Simulation summary

At the PET-OMat-S (machine-learned potential) level, CsCl-type CaCd shows a conventional cell volume of 57.11 Å³, a number of formula units Z of 1 and a volume per atom of 28.56 Å³. According to MACE-MPA-0 (machine-learned potential), stannite-type Cu2ZnGeTe4 has a unit-cell volume of 454.0 Å³, a number of atoms in the cell of 16 and a volume per atom of 28.37 Å³. At the rVV10 level, TiPtSTe3 in Pm shows a cell volume V (6 atoms) of 154.3 Å³. At the SCAN level, cubic NbN shows a unit cell volume of 87.71 Å³, a number of atoms in the cell of 8 and a volume per atom of 10.96 Å³. At the SevenNet-0 (machine-learned potential) level, CaCdSi2N4 in I-4 shows a volume of the unit cell of 196.2 Å³ and a number of formula units Z of 2. At the r²SCAN+rVV10 level, GeH4 in I4/mmm shows a conventional cell volume of 90.00 Å³, a number of atoms in the cell of 10 and a volume per atom of 9.000 Å³. At the SevenNet-0 (machine-learned potential) level, AlNbO4 in Imm2 shows a unit cell volume (12 atoms) of 206.8 Å³. At the SevenNet-0 (machine-learned potential) level, ordered Hf0.25Ti0.75Si in Pm shows a unit cell volume (8 atoms) of 124.5 Å³ and a volume per atom of 15.57 Å³. At the HSE06 hybrid DFT level, Sn2Ge3S2Se3 in R3m shows a volume of the conventional unit cell (hexagonal axes) of 724.3 Å³, a number of formula units Z of 3 and a volume per atom of 24.14 Å³. According to rev-vdW-DF2, Ti2SiF2 in P-3m1 has a volume of the unit cell (5 atoms) of 64.28 Å³. According to GAM, Ru8Ga in I4/mmm has a cell volume of 249.4 Å³ and a number of atoms in the cell of 18. At the r²SCAN+U level, CaFe2AmO6 in P21 shows a unit-cell volume of 231.0 Å³ and a number of atoms in the cell of 20. According to r2SCAN meta-GGA, Sc3PtGa5 in P-62m has a unit cell volume of 156.8 Å³, a number of atoms in the cell of 9 and a volume per atom of 17.43 Å³. At the r²SCANh level, HfGe7Si16S48 in C2 shows a volume of the conventional unit cell of 3311 Å³, a number of formula units Z of 2 and a volume per atom of 22.99 Å³. According to r²SCAN+rVV10, C12H10FN3O in P21 has a volume of the unit cell of 513.0 Å³ and a number of atoms in the cell of 54. At the SevenNet-l3i5 (machine-learned potential) level, In5Al2As4Sb3 in R3m shows a volume of the conventional unit cell (hexagonal axes, 42 atoms) of 1289 Å³.